Computed values

Task: estimate the r²SCAN+SOC result for hole-type charge carriers in BaNpO4(OH)·H2O (space group P-1) (remark: The undoped crystal's own electrons and holes change the coefficient by 10 μV/K or more up to 10¹⁸ per cm³ at 900 K, and the second set's often at heavier doping and lower temperature too. Those values hang on the gap, and on giving electrons and holes the same relaxation time. r2SCAN usually makes a gap too narrow. HSE06 gives these bands a gap of 3.18 eV; The holes are so heavy that they may hop rather than move in bands, which the calculation assumes).
Answer: thermoelectric power at 600 K and a carrier density of 1e+18 cm⁻³ 735 μV K⁻¹, thermoelectric power at 600 K and a carrier density of 1e+19 cm⁻³ 537 μV K⁻¹, thermoelectric power at 600 K and a carrier density of 1e+20 cm⁻³ 339 μV K⁻¹ and thermoelectric power at 600 K and a carrier density of 1e+21 cm⁻³ 141 μV K⁻¹